DFT results

## TbInSnCl6 (space group No. 149)
r²SCAN+rVV10 shifted to the HSE06 gap results
remark: 4f levels left out
threshold energy for direct absorption of 1 per micrometer: 4.10 eV
calculated E_onset − E_g: 0.07 eV
threshold energy for direct absorption of 10 per micrometer: 4.50 eV
coefficient of direct absorption for 589 nm light: 0.00 per μm
ideal solar cell efficiency η (thickness L = 0.5 μm, direct absorption): 0.0 %

## Zr(SO4)2·4H2O (space group Fddd)
r²SCAN+rVV10 shifted to the HSE06 gap results
threshold energy for direct absorption of 1 per micrometer: 5.97 eV
calculated E_onset − E_g: 0.12 eV
threshold energy for direct absorption of 10 per micrometer: 6.44 eV
coefficient of direct absorption for 589 nm light: 0.00 per μm
ideal solar cell efficiency η (thickness L = 0.5 μm, direct absorption): 0.0 %

## C2H4N2O2 (space group No. 14)
r²SCAN+rVV10 shifted to the HSE06 gap results
threshold energy for direct absorption of 1 per micrometer: 3.43 eV
calculated E_onset − E_g: 0.22 eV
threshold energy for direct absorption of 10 per micrometer: 3.60 eV
coefficient of direct absorption for 589 nm light: 0.00 per μm
ideal solar cell efficiency η (thickness L = 0.5 μm, direct absorption): 1.6 %

## PbReO4Cl (space group No. 31)
r²SCAN shifted to the HSE06 gap results
threshold energy for direct absorption of 1 per micrometer: 4.72 eV
calculated E_onset − E_g: 0.17 eV
threshold energy for direct absorption of 10 per micrometer: 4.77 eV
coefficient of direct absorption for 589 nm light: 0.00 per μm
ideal solar cell efficiency η (thickness L = 0.5 μm, direct absorption): 0.0 %

## Ba4Pb2Zn4B14O31 (space group No. 1)
r²SCAN shifted to the HSE06 gap results
threshold energy for direct absorption of 1 per micrometer: 5.10 eV
calculated E_onset − E_g: 0.17 eV
threshold energy for direct absorption of 10 per micrometer: 5.25 eV
coefficient of direct absorption for 589 nm light: 0.00 per μm
ideal solar cell efficiency η (thickness L = 0.5 μm, direct absorption): 0.0 %

## ThRuH6 (space group R-3m)
r²SCAN shifted to the HSE06 gap results
threshold energy for direct absorption of 1 per micrometer: 3.62 eV
calculated E_onset − E_g: 0.33 eV
threshold energy for direct absorption of 10 per micrometer: 3.67 eV
coefficient of direct absorption for 589 nm light: 0.00 per μm
ideal solar cell efficiency η (thickness L = 0.5 μm, direct absorption): 0.7 %

## Ca2LaUS6 (space group No. 146)
r²SCAN+rVV10 shifted to the HSE06 gap results
threshold energy for direct absorption of 1 per micrometer: 3.36 eV
calculated E_onset − E_g: 0.54 eV
threshold energy for direct absorption of 10 per micrometer: 3.45 eV
coefficient of direct absorption for 589 nm light: 0.00 per μm
ideal solar cell efficiency η (thickness L = 0.5 μm, direct absorption): 2.5 %

## tricalcium tungstate (Ca3WO6) (space group No. 12)
r²SCAN shifted to the HSE06 gap results
threshold energy for direct absorption of 1 per micrometer: 4.91 eV
calculated E_onset − E_g: 0.30 eV
threshold energy for direct absorption of 10 per micrometer: 5.06 eV
coefficient of direct absorption for 589 nm light: 0.00 per μm
ideal solar cell efficiency η (thickness L = 0.5 μm, direct absorption): 0.0 %

## Li3YSe3 (space group No. 148)
r²SCAN shifted to the HSE06 gap results
threshold energy for direct absorption of 1 per micrometer: 3.80 eV
calculated E_onset − E_g: 0.39 eV
threshold energy for direct absorption of 10 per micrometer: 4.09 eV
coefficient of direct absorption for 589 nm light: 0.00 per μm
ideal solar cell efficiency η (thickness L = 0.5 μm, direct absorption): 0.2 %

## BaBiO(BO3) (space group No. 62)
r²SCAN shifted to the HSE06 gap results
threshold energy for direct absorption of 1 per micrometer: 5.23 eV
calculated E_onset − E_g: 0.23 eV
threshold energy for direct absorption of 10 per micrometer: 5.46 eV
coefficient of direct absorption for 589 nm light: 0.00 per μm
ideal solar cell efficiency η (thickness L = 0.5 μm, direct absorption): 0.0 %

## C15H12CrN2O2S2 (space group P-1)
r²SCAN+rVV10 shifted to the HSE06 gap results
threshold energy for direct absorption of 1 per micrometer: 3.15 eV
calculated E_onset − E_g: 0.10 eV
threshold energy for direct absorption of 10 per micrometer: 3.43 eV
coefficient of direct absorption for 589 nm light: 0.00 per μm
ideal solar cell efficiency η (thickness L = 0.5 μm, direct absorption): 2.8 %

## C6H8N2O3S (space group No. 14)
r²SCAN+rVV10 shifted to the HSE06 gap results
threshold energy for direct absorption of 1 per micrometer: 4.43 eV
calculated E_onset − E_g: 0.02 eV
threshold energy for direct absorption of 10 per micrometer: 4.70 eV
coefficient of direct absorption for 589 nm light: 0.00 per μm
ideal solar cell efficiency η (thickness L = 0.5 μm, direct absorption): 0.0 %